DFT results

r2SCAN+rVV10 predicts that orthorhombic ScAlN$_2$(010) [wurtzite (10-10)] with a tetragonal ZrSiSe(001) overlayer has a minimum distance across the interface d$_{min}$ of 2.87 Å and an interface dipole potential of 1.20 eV. r2SCAN with HSE06's shift predicts that amorphous 49.6Al$_2$O$_3$–37.4SiO$_2$–13Y$_2$O$_3$ (mol%) (remark: a learned potential made the glass) has a calculated optical band gap E$_g$ from the Tauc plot of 6.085 eV and an optical constant n at 633 nm of 1.668. r2SCAN+rVV10 with HSE06 band edges predicts that a film of CaFe2O4-type SrY$_2$O$_4$(001) on tetragonal AlInAs$_2$(112) [zincblende (110)] has a VBM of the film relative to the substrate of -3.23 eV and a CBM of the film relative to the substrate of 0.68 eV. rev-vdW-DF2 predicts that In$_2$Pt (#225) has an electronic DOS in a window of about ±0.4 eV centered on the Fermi energy of 0.435 states/eV per atom. r2SCAN predicts that AgAl$_2$GaZn (#11) has a R at λ = 450 nm of 83 %, a R at λ = 550 nm of 81 %, a R at λ = 633 nm of 82 % and a R at λ = 650 nm of 82 %. r2SCAN+rVV10 shifted to the HSE06 gap predicts that GdI3 (C2/m) has a n$_∞$ of 2.05, an electronic part of the relative permittivity (ε$_{el}$) of 4.21, a real refractive index (589 nm) of 2.13, a zero-frequency electronic birefringence Δn(0) of 0.032, a birefringence value (Δn) at λ = 589 nm of 0.042 and an Abbe number (ν$_d$) of 17. r2SCAN predicts that MgPbSe$_2$ (#31) has a calculated E$_g$ (direct) of 1.696 eV. HSE06 gives interstitial O in amorphous La2O3 (mean over sites) (remark: this method missed its lab check; a learned potential made the glass; only 2 of 4 sites gave a value; often inside a band) a vertical defect level above E$_v$, charge state 0 to +1 of -0.18 eV and a vertical transition level (0 → +1), depth below the conduction band minimum of 4.87 eV. r2SCAN+rVV10 predicts that wolframite InNbO$_4$(010) with a trigonal SiO$_2$(10$\bar{1}$0) overlayer has a minimum distance across the interface d$_{min}$ of 1.69 Å. BLYP gives Al$_2$GaN$_4$Sc (#25) an orientationally averaged electronic relative permittivity ε$_r$,∞ of 5.400 and a direction-averaged n(0) of 2.324. HSE06 gives the $\mathrm{N_{O}}$-$\mathrm{Be_{Ga}}$ associate in monoclinic Ga$_2$O$_3$ (remark: Be_Ga–N_O(+6) has rearranged away from the named sites; the host may rearrange around Be_Ga–N_O(+6); Be_Ga–N_O(+6) may not be converged; Be_Ga–N_O(+4) has rearranged away from the named sites; Be_Ga–N_O(+4) may not be converged; the host may rearrange around Be_Ga–N_O(+4)) a charge-state transition level (6+/4+) referenced to the VBM of 0.51 eV and a charge-state transition level (6+/4+) under the CBM of 3.67 eV. HISS predicts that K4Na2PSb (P-6m2) has a lowest zone-center optical phonon frequency (negative if imaginary) of 55.33 cm⁻¹.